Q: What does r2SCAN give for monoclinic La2Co (space group C2/m, No. 12)?
A: The nearest-neighbour spacing d(Co–Co) is 2.56 Å and the La–Co nearest-neighbor distance is 2.59 Å.

Q: What does r2SCAN give for wurtz-stannite CZSiS?
A: The Si–S nearest-neighbor distance is 2.14 Å, the Cu–S nearest-neighbor distance is 2.27 Å and the Zn–S nearest-neighbor distance is 2.32 Å.

Task: estimate the r2SCAN result for tetragonal Ru3AlSi2 (space group P4/mmm, No. 123).
Answer: Ru–Si nearest-neighbor distance 2.47 Å and Ru–Al nearest-neighbor distance 2.59 Å

Task: estimate the r2SCAN result for orthorhombic NaCrAsO (space group Pmma, No. 51).
Answer: Cr–O nearest-neighbor distance 1.87 Å, Na–O nearest-neighbor distance 2.20 Å and Cr–As nearest-neighbor distance 2.61 Å

Task: estimate the r2SCAN result for Sr2CuUO6 (space group C2/m).
Answer: Cu–O nearest-neighbor distance 1.97 Å, U–O nearest-neighbor distance 2.00 Å and Sr–O nearest-neighbor distance 2.47 Å

Q: What does r²SCAN+rVV10 give for monoclinic C11H15N5O3S (space group P21, No. 4)?
A: The C–S nearest-neighbor distance is 1.75 Å.

Task: estimate the r2SCAN result for Cr4AlGeC2 (space group P-6m2).
Answer: Cr–C nearest-neighbor distance 1.99 Å, Cr–Ge nearest-neighbor distance 2.58 Å and Cr–Al nearest-neighbor distance 2.68 Å

Task: estimate the r²SCAN+rVV10 result for monoclinic PbPu2Cl8 (space group C2/m, No. 12).
Answer: Pu–Cl nearest-neighbor distance 2.66 Å and Pb–Cl nearest-neighbor distance 2.78 Å

Q: What does r²SCAN+rVV10 give for ZnIn2Te2S2 (space group P1)?
A: The Zn–S nearest-neighbor distance is 2.34 Å, the In–S nearest-neighbor distance is 2.49 Å and the Zn–Te nearest-neighbor distance is 2.64 Å.

Task: estimate the r2SCAN result for YRhInGa4 (space group P4/mmm).
Answer: Rh–Ga nearest-neighbor distance 2.56 Å, In–Ga nearest-neighbor distance 3.05 Å and Y–Ga nearest-neighbor distance 3.05 Å

Q: What does r2SCAN give for orthorhombic VCr2Si (space group Ama2, No. 40)?
A: The V–Cr nearest-neighbor distance is 2.27 Å, the nearest-neighbour spacing d(Cr–Cr) is 2.28 Å and the Cr–Si nearest-neighbor distance is 2.53 Å.

Task: estimate the r²SCAN+U result for triclinic Li4Cr3V3O12 (space group P-1, No. 2).
Answer: V–O nearest-neighbor distance 1.88 Å, Cr–O nearest-neighbor distance 1.95 Å and Li–O nearest-neighbor distance 2.08 Å

Q: What does r2SCAN give for Au8Ga2Sn (space group C2/m)?
A: The Au–Ga nearest-neighbor distance is 2.59 Å and the Au–Sn nearest-neighbor distance is 2.80 Å.

Q: What does r2SCAN give for YN (space group P63/mmc)?
A: The Y–N nearest-neighbor distance is 2.32 Å.

Task: estimate the r2SCAN result for tetragonal Y4ZrCo5 (space group P4/mmm, No. 123).
Answer: Zr–Co nearest-neighbor distance 2.76 Å and Y–Co nearest-neighbor distance 2.89 Å

Task: estimate the r²SCAN+rVV10 result for orthorhombic C10H4S4 (space group C2221, No. 20).
Answer: C–H nearest-neighbor distance 1.08 Å, nearest-neighbour spacing d(C–C) 1.36 Å and C–S nearest-neighbor distance 1.72 Å

Q: What does r²SCAN+U give for triclinic Mg3Fe2O5 (space group P-1, No. 2)?
A: The Mg–O nearest-neighbor distance is 2.08 Å and the Fe–O nearest-neighbor distance is 2.10 Å.

Q: What does r2SCAN give for hexagonal Ba3Sr4(BO3)3F5 (space group P63mc, No. 186)?
A: The B–O nearest-neighbor distance is 1.38 Å, the Sr–F nearest-neighbor distance is 2.40 Å, the Ba–O nearest-neighbor distance is 2.69 Å and the Ba–F nearest-neighbor distance is 2.71 Å.

Task: estimate the r2SCAN result for monoclinic BaCa6Mg2 (space group C2/m, No. 12).
Answer: Ca–Mg nearest-neighbor distance 3.42 Å and Ba–Mg nearest-neighbor distance 3.87 Å

Task: estimate the r2SCAN result for orthorhombic KCuHfSe2S (space group Cmcm, No. 63).
Answer: Cu–S nearest-neighbor distance 2.32 Å, Cu–Se nearest-neighbor distance 2.40 Å, Hf–S nearest-neighbor distance 2.61 Å and K–S nearest-neighbor distance 3.24 Å

Task: estimate the r2SCAN result for tetragonal ZrNi2Al5 (space group I4/mmm, No. 139).
Answer: Ni–Al nearest-neighbor distance 2.40 Å and Zr–Al nearest-neighbor distance 2.83 Å

Q: What does r²SCAN+U give for Ba2FeScO5 (space group P21/m)?
A: The Fe–O nearest-neighbor distance is 1.86 Å, the Sc–O nearest-neighbor distance is 2.04 Å and the Ba–O nearest-neighbor distance is 2.64 Å.

Task: estimate the r2SCAN result for MgNpO4 (space group Cmmm).
Answer: Np–O nearest-neighbor distance 1.92 Å and Mg–O nearest-neighbor distance 2.04 Å

Q: What does r2SCAN give for rhombohedral DyNi12B6 (space group R-3m, No. 166)?
A: The Ni–B nearest-neighbor distance is 2.02 Å and the Dy–Ni nearest-neighbor distance is 3.03 Å.